First-principles data

rhombohedral W2ReFe2 in No. 166 by r2SCAN meta-GGA → volume of the unit cell (hexagonal axes, 15 atoms) 213.3 Å³, volume per atom 14.22 Å³
rhombohedral ZnSiN2 in No. 166 by MACE-MPA-0 (machine-learned potential) → unit cell volume (hexagonal axes) 106.9 Å³, number of formula units Z 3, volume per atom 8.908 Å³
cubic KHgCl3 in No. 221 by r2SCAN meta-GGA → volume of the conventional unit cell (5 atoms) 146.2 Å³
rhombohedral InTaS2 in No. 160 by r2SCAN meta-GGA → volume of the unit cell (hexagonal axes) 253.4 Å³, number of atoms in the cell 12
trigonal PdPtSbBi in No. 156 by DFT (PBEsol) → unit-cell volume (Z = 1) 85.53 Å³, volume per atom 21.38 Å³
CaCo2O2(PO4)2 in Fddd by r2SCAN+U → unit-cell volume 1272 Å³, number of formula units Z 8
monoclinic Ca2Sn4Se3S3 in No. 10 by DFT-LDA → volume of the conventional unit cell (12 atoms) 293.5 Å³, volume per atom 24.46 Å³
triclinic SnSi3S4Te4 in No. 1 by HSE06+D3(BJ) → unit cell volume 335.8 Å³, number of atoms in the cell 12, volume per atom 27.98 Å³
NiAs-type BaO in P63/mmc by r2SCAN meta-GGA → conventional cell volume 82.09 Å³, number of atoms in the cell 4
trigonal KTaV2O8 in No. 164 by r2SCAN meta-GGA → unit cell volume (Z = 1) 195.2 Å³
monoclinic Pd4Cu3In2 in No. 12 by r2SCAN meta-GGA → unit cell volume 268.5 Å³, number of atoms in the cell 18
orthorhombic Ti8ON3 in No. 65 by r2SCAN meta-GGA → volume of the conventional unit cell (Z = 2) 294.0 Å³
cubic V2FeAl in No. 216 by r2SCAN meta-GGA → unit cell volume (16 atoms) 208.8 Å³
tetragonal SrPbP in No. 129 by DFT (PBEsol) → cell volume V (6 atoms) 174.5 Å³
triclinic ZrS2I2 in No. 2 by rev-vdW-DF2 → unit cell volume (10 atoms) 303.9 Å³
wolframite InTaO4 in No. 13 by revPBE → unit cell volume (Z = 2) 152.4 Å³
trigonal NbMoN2 in No. 164 by DFT (PBEsol) → unit-cell volume (4 atoms) 40.72 Å³, volume per atom 10.18 Å³
TaMn2 Laves phase by r2SCAN meta-GGA → volume of the unit cell 171.0 Å³, number of formula units Z 4
CsCl-type TiBe by r2SCAN meta-GGA → unit-cell volume 25.10 Å³, number of formula units Z 1
trigonal LaPrF6 in No. 150 by r2SCAN meta-GGA → volume of the unit cell (Z = 3) 322.6 Å³, volume per atom 13.44 Å³
BaSrAs in I4/mmm by SevenNet-l3i5 (machine-learned potential) → volume of the unit cell (Z = 4) 429.3 Å³
orthorhombic KNaLi2Te2 in No. 51 by SevenNet-l3i5 (machine-learned potential) → volume of the unit cell 336.1 Å³, number of formula units Z 2
tetragonal Hf4AlPb in No. 97 by MACE-MPA-0 (machine-learned potential) → volume of the conventional unit cell (12 atoms) 259.9 Å³, volume per atom 21.66 Å³
chalcocyanite (CuSO4) by r2SCAN+rVV10 → conventional cell volume 266.9 Å³, number of formula units Z 4, volume per atom 11.12 Å³